Computed values

BEEF-vdW predicts that orthorhombic CuFe3 [Pmm2] has an electronic density of states near the Fermi level (within about 0.4 eV) of 1.018 states/eV per atom, a spin polarization near the Fermi level of -29.06 % and a max. atomic spin moment ms of 2.360 Bohr magnetons. r2SCAN predicts that FrSr2AtO6 [R3] has an E_hull of 57 meV atom⁻¹, a density ρ of 6.10 g/cm^3 and a formation energy with SOC of -1.598 eV per atom. PBEsol gives Zn_Sn in orthorhombic SnCa2O4 [Pbam] (1 out of 4) (remark: doubtful: the moment doesn't fit the electron count, so bands are partly filled on this k-mesh) a net spin magnetisation per cell of 1.637 Bohr magnetons and a max. atomic spin moment ms of 0.232 Bohr magnetons. DD-RSH-CAM predicts that F vacancy in IrF3 [R-3c] has an E(0/+) - E_VBM of 0.35 eV, an E_CBM - E(0/+) of 4.59 eV, an E(-/0) - E_VBM of 2.26 eV and an E_CBM - E(-/0) of 2.68 eV.